NiTiSi4 (No. 22) was studied in PBEsol, where its formation energy per atom equals -0.30 eV per atom.
InHgTeCl3 (No. 11) was studied in optB86b-vdW, where its formation energy per atom equals -0.89 eV per atom.